First-principles data

HSE06 + spin-orbit coupling gives AgYSe₂ (P4̄2₁m) a σ/τ at zero doping and T = 900 K of 3.5e-05 ×10¹⁸ per Ω m s. r²SCAN + spin-orbit coupling gives CoAsS (Pca2₁) (remark: The undoped crystal's own electrons and holes change the coefficient by 10 μV/K or more up to 10¹⁸ per cm³ at 900 K, and the second set's often at heavier doping and lower temperature too. Those values hang on the gap, and on giving electrons and holes the same relaxation time. r2SCAN usually makes a gap too narrow. HSE06 gives these bands a gap of 1.73 eV) a σ/τ at zero doping and T = 600 K of 0.00053 ×10¹⁸ per Ω m s and a σ/τ at zero doping and T = 900 K of 0.033 ×10¹⁸ per Ω m s. HSE06 + spin-orbit coupling gives Ag2HgSiTeSe3 (Cm) a largest principal value of the undoped σ/τ tensor at 600 K of 0.0031 ×10¹⁸ per Ω m s, a largest principal value of the undoped σ/τ tensor at 900 K of 0.076 ×10¹⁸ per Ω m s, an undoped electrical conductivity over relaxation time along the second principal axis at 600 K of 0.0020 ×10¹⁸ per Ω m s, an undoped electrical conductivity over relaxation time along the second principal axis at 900 K of 0.049 ×10¹⁸ per Ω m s, an undoped σ/τ along the least conducting axis at 600 K of 0.0018 ×10¹⁸ per Ω m s and an undoped σ/τ along the least conducting axis at 900 K of 0.042 ×10¹⁸ per Ω m s. r²SCAN + spin-orbit coupling predicts that Si2Te3S (Cm) (remark: The undoped crystal's own electrons and holes change the coefficient by 10 μV/K or more up to 10¹⁹ per cm³ at 900 K, and the second set's often at heavier doping and lower temperature too. Those values hang on the gap, and on giving electrons and holes the same relaxation time. r2SCAN usually makes a gap too narrow. HSE06 gives these bands a gap of 1.38 eV) has a σ/τ at zero doping and T = 600 K of 0.00093 ×10¹⁸ per Ω m s and a σ/τ at zero doping and T = 900 K of 0.032 ×10¹⁸ per Ω m s. hybrid DFT (HSE06) predicts that PbCuDy (P6₃mc) has an undoped conductivity σ along lattice vector a divided by scattering time τ at room temperature of 130 ×10¹⁸ per Ω m s, an undoped conductivity σ along lattice vector a divided by scattering time τ at 600 K of 130 ×10¹⁸ per Ω m s, an undoped conductivity σ along lattice vector a divided by scattering time τ at 900 K of 130 ×10¹⁸ per Ω m s, an intrinsic σ/τ along c at room temperature of 47 ×10¹⁸ per Ω m s, an intrinsic σ/τ along c at 600 K of 48 ×10¹⁸ per Ω m s and an intrinsic σ/τ along c at 900 K of 49 ×10¹⁸ per Ω m s. r²SCAN + spin-orbit coupling predicts that BiScO4 (P2/c) has a σ/τ at zero doping and T = 900 K of 0.00069 ×10¹⁸ per Ω m s. r²SCAN + spin-orbit coupling gives ordered CdSe₀.₂₅S₀.₇₅ (Pmn2₁) an undoped conductivity σ along lattice vector a divided by scattering time τ at 900 K of 0.00060 ×10¹⁸ per Ω m s, an intrinsic electrical conductivity in the b direction divided by the relaxation time at 900 K of 0.00060 ×10¹⁸ per Ω m s and an intrinsic σ/τ along c at 900 K of 0.00064 ×10¹⁸ per Ω m s. r²SCAN + spin-orbit coupling predicts that MgLi₂Si (P4̄3m) (remark: The undoped crystal's own electrons and holes change the coefficient by 10 μV/K or more up to 10¹⁹ per cm³ at 600 K and up to 10²⁰ at 900 K, and the second set's often at heavier doping and lower temperature too. Those values hang on the gap, and on giving electrons and holes the same relaxation time. r2SCAN usually makes a gap too narrow. HSE06 gives these bands a gap of 0.49 eV) has a σ/τ at zero doping and T = 300 K of 0.0087 ×10¹⁸ per Ω m s, a σ/τ at zero doping and T = 600 K of 0.67 ×10¹⁸ per Ω m s and a σ/τ at zero doping and T = 900 K of 3.4 ×10¹⁸ per Ω m s. HSE06 + spin-orbit coupling gives ZrSc₂Ag₂S₆ (P3̄1m) an undoped conductivity σ along lattice vector a divided by scattering time τ at 900 K of 0.00044 ×10¹⁸ per Ω m s and an intrinsic σ/τ along c at 900 K of 0.00048 ×10¹⁸ per Ω m s. HSE06 + spin-orbit coupling gives BaGe (Cmcm) an undoped conductivity σ along lattice vector a divided by scattering time τ at room temperature of 72 ×10¹⁸ per Ω m s, an undoped conductivity σ along lattice vector a divided by scattering time τ at 600 K of 72 ×10¹⁸ per Ω m s, an undoped conductivity σ along lattice vector a divided by scattering time τ at 900 K of 75 ×10¹⁸ per Ω m s, an intrinsic electrical conductivity in the b direction divided by the relaxation time at room temperature of 16 ×10¹⁸ per Ω m s, an intrinsic electrical conductivity in the b direction divided by the relaxation time at 600 K of 17 ×10¹⁸ per Ω m s and an intrinsic electrical conductivity in the b direction divided by the relaxation time at 900 K of 18 ×10¹⁸ per Ω m s. HSE06 + spin-orbit coupling gives wurtzstannite HgCu₂GeS₄ an undoped conductivity σ along lattice vector a divided by scattering time τ at 900 K of 0.0044 ×10¹⁸ per Ω m s, an intrinsic electrical conductivity in the b direction divided by the relaxation time at 900 K of 0.0037 ×10¹⁸ per Ω m s and an intrinsic σ/τ along c at 900 K of 0.0044 ×10¹⁸ per Ω m s. r²SCAN + spin-orbit coupling gives CdZnTeSe (I212121) (remark: The undoped crystal's own electrons and holes change the coefficient by 10 μV/K or more up to 10¹⁸ per cm³ at 900 K, and the second set's often at heavier doping and lower temperature too. Those values hang on the gap, and on giving electrons and holes the same relaxation time. r2SCAN usually makes a gap too narrow. HSE06 gives these bands a gap of 1.41 eV) an undoped conductivity σ along lattice vector a divided by scattering time τ at 600 K of 0.00017 ×10¹⁸ per Ω m s, an undoped conductivity σ along lattice vector a divided by scattering time τ at 900 K of 0.0086 ×10¹⁸ per Ω m s, an intrinsic electrical conductivity in the b direction divided by the relaxation time at 600 K of 0.00018 ×10¹⁸ per Ω m s, an intrinsic electrical conductivity in the b direction divided by the relaxation time at 900 K of 0.0087 ×10¹⁸ per Ω m s, an intrinsic σ/τ along c at 600 K of 0.00018 ×10¹⁸ per Ω m s and an intrinsic σ/τ along c at 900 K of 0.0088 ×10¹⁸ per Ω m s. HSE06 + spin-orbit coupling gives BiZnBa₂As (P2₁/m) an undoped σ/τ along the least conducting axis at room temperature of 1.3e-05 ×10¹⁸ per Ω m s, an undoped σ/τ along the least conducting axis at 600 K of 0.011 ×10¹⁸ per Ω m s and an undoped σ/τ along the least conducting axis at 900 K of 0.11 ×10¹⁸ per Ω m s. r²SCAN + spin-orbit coupling gives Sc₂CaSe₄ (P2/m) (remark: The undoped crystal's own electrons and holes change the coefficient by 10 μV/K or more up to 10¹⁸ per cm³ at 900 K, and the second set's often at heavier doping and lower temperature too. Those values hang on the gap, and on giving electrons and holes the same relaxation time. r2SCAN usually makes a gap too narrow. HSE06 gives these bands a gap of 1.42 eV) a largest principal value of the undoped σ/τ tensor at 600 K of 0.00076 ×10¹⁸ per Ω m s, a largest principal value of the undoped σ/τ tensor at 900 K of 0.030 ×10¹⁸ per Ω m s, an undoped electrical conductivity over relaxation time along the second principal axis at 600 K of 0.00068 ×10¹⁸ per Ω m s, an undoped electrical conductivity over relaxation time along the second principal axis at 900 K of 0.025 ×10¹⁸ per Ω m s, an undoped σ/τ along the least conducting axis at 600 K of 0.00028 ×10¹⁸ per Ω m s and an undoped σ/τ along the least conducting axis at 900 K of 0.011 ×10¹⁸ per Ω m s. HSE06 + spin-orbit coupling gives Ga₄CdSb₄Se (R3m) a σ/τ at zero doping and T = 300 K of 6e-06 ×10¹⁸ per Ω m s, a σ/τ at zero doping and T = 600 K of 0.0053 ×10¹⁸ per Ω m s and a σ/τ at zero doping and T = 900 K of 0.066 ×10¹⁸ per Ω m s. r²SCAN + spin-orbit coupling predicts that CaRh2Ge2 (I4/mmm) (remark: The undoped crystal's own electrons and holes change the coefficient by 10 μV/K or more up to 10²¹ per cm³ at 300 K, up to 10²¹ at 600 K and up to 10²¹ at 900 K, and the second set's often at heavier doping and lower temperature too. Those values hang on the overlap, and on giving electrons and holes the same relaxation time. HSE06 gives these bands no gap) has an undoped conductivity σ along lattice vector a divided by scattering time τ at room temperature of 300 ×10¹⁸ per Ω m s, an undoped conductivity σ along lattice vector a divided by scattering time τ at 600 K of 300 ×10¹⁸ per Ω m s, an undoped conductivity σ along lattice vector a divided by scattering time τ at 900 K of 300 ×10¹⁸ per Ω m s, an intrinsic σ/τ along c at room temperature of 560 ×10¹⁸ per Ω m s, an intrinsic σ/τ along c at 600 K of 560 ×10¹⁸ per Ω m s and an intrinsic σ/τ along c at 900 K of 550 ×10¹⁸ per Ω m s. HSE06 + spin-orbit coupling predicts that ZnHfPN (R3̄m) has a σ/τ at zero doping and T = 600 K of 0.0042 ×10¹⁸ per Ω m s and a σ/τ at zero doping and T = 900 K of 0.095 ×10¹⁸ per Ω m s. r²SCAN + spin-orbit coupling predicts that Sb₂OTe₂ (C2/m) (remark: The undoped crystal's own electrons and holes change the coefficient by 10 μV/K or more up to 10¹⁹ per cm³ at 300 K, up to 10²⁰ at 600 K and up to 10²⁰ at 900 K, and the second set's often at heavier doping and lower temperature too. Those values, of which some even have their sign reversed, hang on the gap, and on giving electrons and holes the same relaxation time. r2SCAN usually makes a gap too narrow. HSE06 gives these bands a gap of 0.35 eV) has an undoped σ/τ along the least conducting axis at room temperature of 0.11 ×10¹⁸ per Ω m s, an undoped σ/τ along the least conducting axis at 600 K of 1.4 ×10¹⁸ per Ω m s and an undoped σ/τ along the least conducting axis at 900 K of 3.9 ×10¹⁸ per Ω m s. r²SCAN + spin-orbit coupling gives Cu₃PS₄ (I4̄2m) (remark: The undoped crystal's own electrons and holes change the coefficient by 10 μV/K or more up to 10¹⁸ per cm³ at 900 K, and the second set's often at heavier doping and lower temperature too. Those values hang on the gap, and on giving electrons and holes the same relaxation time. r2SCAN usually makes a gap too narrow. HSE06 gives these bands a gap of 2.11 eV) an undoped conductivity σ along lattice vector a divided by scattering time τ at 600 K of 7.7e-05 ×10¹⁸ per Ω m s, an undoped conductivity σ along lattice vector a divided by scattering time τ at 900 K of 0.0091 ×10¹⁸ per Ω m s, an intrinsic σ/τ along c at 600 K of 4.2e-05 ×10¹⁸ per Ω m s and an intrinsic σ/τ along c at 900 K of 0.0043 ×10¹⁸ per Ω m s. HSE06 + spin-orbit coupling gives α-HgI₂ an undoped conductivity σ along lattice vector a divided by scattering time τ at 900 K of 8.7e-05 ×10¹⁸ per Ω m s and an intrinsic σ/τ along c at 900 K of 6.9e-05 ×10¹⁸ per Ω m s. r²SCAN + spin-orbit coupling gives C₁₆H₈Cl₂Cu₂N₄O₂ (P1̄) (remark: The undoped crystal's own electrons and holes change the coefficient by 10 μV/K or more up to 10¹⁹ per cm³ at 300 K, up to 10²⁰ at 600 K and up to 10²¹ at 900 K, and the second set's often at heavier doping and lower temperature too. Those values hang on the gap, and on giving electrons and holes the same relaxation time. r2SCAN usually makes a gap too narrow. HSE06 gives these bands a gap of 0.80 eV; The holes are so heavy that they may hop rather than move in bands, which the calculation assumes) a σ/τ at zero doping and T = 300 K of 0.025 ×10¹⁸ per Ω m s, a σ/τ at zero doping and T = 600 K of 0.43 ×10¹⁸ per Ω m s and a σ/τ at zero doping and T = 900 K of 1.2 ×10¹⁸ per Ω m s. hybrid DFT (HSE06) predicts that PrTlTe₂ (R3̄m) has a σ/τ at zero doping and T = 600 K of 0.00064 ×10¹⁸ per Ω m s and a σ/τ at zero doping and T = 900 K of 0.024 ×10¹⁸ per Ω m s. r²SCAN + spin-orbit coupling gives Ba₂PCl (R3̄m) (remark: The undoped crystal's own electrons and holes change the coefficient by 10 μV/K or more up to 10¹⁸ per cm³ at 900 K, and the second set's often at heavier doping and lower temperature too. Those values hang on the gap, and on giving electrons and holes the same relaxation time. r2SCAN usually makes a gap too narrow. HSE06 gives these bands a gap of 1.81 eV) an undoped conductivity σ along lattice vector a divided by scattering time τ at 900 K of 0.0078 ×10¹⁸ per Ω m s and an intrinsic σ/τ along c at 900 K of 0.0077 ×10¹⁸ per Ω m s. r²SCAN + spin-orbit coupling gives InMg₂SbN₄ (Pmn2₁) an undoped conductivity σ along lattice vector a divided by scattering time τ at 900 K of 0.00076 ×10¹⁸ per Ω m s, an intrinsic electrical conductivity in the b direction divided by the relaxation time at 900 K of 0.00064 ×10¹⁸ per Ω m s and an intrinsic σ/τ along c at 900 K of 0.00071 ×10¹⁸ per Ω m s.